Ti2InN MAX phase
functional: r2SCAN
√⟨v_F²⟩: 3.36 10⁵ m/s
plasma energy along the a direction: 3.39 eV
plasma energy along the b direction: 3.39 eV
plasma frequency along the c axis: 3.22 eV

ScZn3 in #221
functional: r2SCAN
√⟨v_F²⟩: 5.82 10⁵ m/s
plasma energy along the a direction: 6.73 eV
plasma energy along the b direction: 6.73 eV
plasma frequency along the c axis: 6.73 eV

SrAlSi5 in #62
functional: r2SCAN
√⟨v_F²⟩: 8.77 10⁵ m/s
plasma energy along the a direction: 0.72 eV
plasma energy along the b direction: 6.09 eV
plasma frequency along the c axis: 1.13 eV